Task: estimate the r2SCAN+rVV10 with HSE06 band edges result for the lanthanum aluminate (10-14) [R-3c]/gallium phosphide (110) [F-43m] heterojunction.
Answer: valence offset (film less substrate) -3.46 eV and conduction offset (film less substrate) -0.429 eV

Task: estimate the r2SCAN+rVV10 with HSE06 band edges result for the sodium magnesium fluoride (001) [Pnma]/SiGe (110) [F-43m] heterojunction.
Answer: valence offset (film less substrate) -7.20 eV and conduction offset (film less substrate) 1.40 eV

Q: What does r2SCAN+rVV10 with HSE06 band edges give for the tungsten diselenide (0001) [P63/mmc]/magnesium stannide (111) [Fm-3m] heterojunction?
A: The valence offset (film less substrate) is -1.08 eV and the conduction offset (film less substrate) is 0.29 eV.

Q: What does r2SCAN+rVV10 with dielectric-dependent hybrid r2SCAN band edges give for I-42d MgGeP2(110) on I-42d AgGaS2(110), fit 2 (remark: this method missed its lab check)?
A: The valence offset (film less substrate) is 0.66 eV and the conduction offset (film less substrate) is 0.27 eV.

Q: What does r2SCAN+rVV10 with HSE06 band edges give for R-3m NaYS2(10-14) on R-3m NaHoS2(10-14) (remark: 4f levels left out)?
A: The valence offset (film less substrate) is -0.126 eV and the conduction offset (film less substrate) is -0.0544 eV.

Q: What does r2SCAN+rVV10 with HSE06 band edges give for the gallium germanium telluride (0001) [R-3m]/hafnium disulfide (0001) [P-3m1] heterojunction?
A: The valence offset (film less substrate) is 1.59 eV and the conduction offset (film less substrate) is 0.546 eV.

Q: What does r2SCAN+rVV10 with HSE06 band edges give for the cadmium sulfide (10-10) [P63mc]/RbLuS2 (10-14) [R-3m] heterojunction, lattice match 3?
A: The valence offset (film less substrate) is -0.439 eV and the conduction offset (film less substrate) is -1.48 eV.

Task: estimate the r2SCAN+rVV10 with HSE06 band edges result for the hafnium silicate (101) [I41/amd]/hafnium disulfide (0001) [P-3m1] heterojunction.
Answer: valence offset (film less substrate) 0.0399 eV and conduction offset (film less substrate) 5.48 eV